First-principles data

According to GGA-PBEsol, RuV₃ [Fm3̄m, no. 225] has a unit-cell volume of 206.2 Å³ and a number of atoms in the cell of 16.
At the r2SCAN meta-GGA level, O₈RbSe₂Y [P3̄m1, no. 164] shows a unit-cell volume of 223.6 Å³, a number of formula units Z of 1 and a volume per atom of 18.63 Å³.
At the r2SCAN meta-GGA level, WCu2Ag [P4/mmm] shows a unit-cell volume (Z = 1) of 56.10 Å³ and a volume per atom of 14.03 Å³.
At the r2SCAN meta-GGA level, TaSi2 [Fddd] shows a unit-cell volume of 349.4 Å³ and a number of formula units Z of 8.
At the PET-OMAD-S (machine-learned potential) level, CGaTa₃ [Cmcm, no. 63] shows a unit-cell volume of 288.2 Å³ and a number of atoms in the cell of 20.
According to r2SCAN meta-GGA, B₆Lu₄O₁₅ [R3, no. 146] has a unit-cell volume (hexagonal axes) of 1046 Å³ and a number of atoms in the cell of 75.
According to r2SCAN meta-GGA, pyrite-type lead dioxide has a unit-cell volume (12 atoms) of 155.5 Å³.
According to r2SCAN meta-GGA, Ta4C3 [R3m] has a unit-cell volume (hexagonal axes) of 258.1 Å³, a number of formula units Z of 3 and a volume per atom of 12.29 Å³.